Calculated properties

compound & space group & method & volume [Å^3/atom] \\
\hline
MgBeAl4Si2N8 & Pm & r2SCAN & 9.9 \\
BaSr$_{3}$Mn$_{4}$O$_{12}$ & No. 166 & r2SCAN & 11.1 \\
BaSrH$_{3}$Br & No. 12 & r2SCAN & 19.9 \\
CaMg$_{2}$Hf$_{9}$O$_{3}$ & No. 164 & r2SCAN & 18.1 \\
HfAu$_{4}$Si & No. 65 & PBEsol & 17.4 \\
SrAlGaPo$_{4}$ & No. 23 & PET-MAD-S 1.6 (machine-learned potential) & 35.9 \\
Pd4Pt4Zn & I4/mmm & r2SCAN & 14.9 \\
CaLaPt$_{4}$ & No. 216 & r²SCAN+SOC & 19.3 \\